DFT results

Crystal & Symmetry & System & Functional & Remark & Result \\
\hline
BaInSn3 & Cmcm & - & r²SCAN & - & states at the Fermi level per eV per atom of its element (Ba 5d) 0.28; states at the Fermi level per eV per atom of its element (In 5s) 0.038; states at the Fermi level per eV per atom of its element (In 5p) 0.16; states at the Fermi level per eV per atom of its element (Sn 5s) 0.071; states at the Fermi level per eV per atom of its element (Sn 5p) 0.37 \\
Be$_{2}$CaP$_{2}$ & P$\bar{3}$m1 & - & r²SCAN & - & static dielectric constant 14.2 \\
WIr2Co & I4/mmm & spins up-up-down-down & MS1 & - & density of states within about 0.4 eV of the Fermi level 0.554 states/eV per atom; largest spin moment on one atom 1.751 μB \\
ZnCsSb & R3m & - & PBEsol & - & hole mass (harmonic mean over directions) 0.083 m_e; shear modulus (Hill average) 8.71 GPa; Young's modulus (Hill average) 23.32 GPa; elastic constant C11 65.97 GPa; elastic constant C12 21.29 GPa \\
Li2TiCl6 & R-3 & - & HSE06+D3 & - & density 2.333 g/cm³; mean distance to the nearest neighbour 2.380 Å; lattice constant a 6.187 Å; lattice constant c 17.68 Å; mean distance from the Ti site to its 6 nearest neighbours 2.338 Å \\
Ge2TeS2 & Cc & - & HSE06 + spin-orbit coupling & - & undoped conductivity over relaxation time (900 K) 0.00012 ×10¹⁸ per Ω m s \\
Ti2Nb2C3Cl2 & P-3m1 & - & linear response in PBEsol & - & electron-phonon coupling λ 0.49 \\
C$_{3}$H$_{5}$KN$_{2}$O$_{5}$ & Pnnm & - & r2SCAN+rVV10 & - & highest phonon frequency 3668 cm-1; highest longitudinal phonon frequency at gamma 3668 cm-1; mean phonon frequency 958 cm-1; Debye temperature of the mean phonon frequency 1837 K; widest phonon gap 1529 cm-1; zero point energy 178.1 meV/atom \\
PdLiCl$_{4}$ & P$\bar{1}$ & - & r2SCAN+rVV10 & - & energy above hull 20 meV/atom; cohesive energy 3.03 eV/atom; density 3.38 g/cm³ \\
Ta$_{3}$W gate on amorphous ZrO$_{2}$ & - & - & r²SCAN & a learned potential made the glass & work function of the parted electrode 4.019 eV; unrelaxed work of separation 3.684 J/m² \\
Pt$_{7}$MnCa$_{2}$P$_{3}$ & I$\bar{4}$m2 & - & r²SCAN & - & magnetisation 0.26 T; spin polarisation at Fermi level 22 % \\
CuNa$_{5}$SbAs & R3m & - & r²SCAN & - & lowest optical phonon at the zone centre (negative if imaginary) 46.13 cm⁻¹ \\
MgSiO3 post-perovskite & Cmcm & Re substituting for Mg, 16.7% Re & r²SCAN & - & net spin moment of the cell 1 μB; largest spin moment on one atom 0.606 μB \\
copper(II) tetrachlorogallate & P2$_{1}$/c & - & r2SCAN+rVV10 & - & formation energy -1.22 eV/atom \\
VTaO$_{5}$ & P2$_{1}$/c & N$_{O}$, reduced coordinates (0.2, 0.25, 0.37), position 4e & r2SCAN with HSE06 band edges & - & transition level below conduction band (+3/+2) 2.53 eV \\
lanthanum fluoride & P6$_{3}$cm & p-type transport & HSE06 + spin-orbit coupling & - & Seebeck coefficient at 600 K (doping 1e+18 per cm³) 734 μV/K; Seebeck coefficient at 600 K (doping 1e+19 per cm³) 536 μV/K; Seebeck coefficient at 600 K (doping 1e+20 per cm³) 340 μV/K; Seebeck coefficient at 600 K (doping 1e+21 per cm³) 166 μV/K \\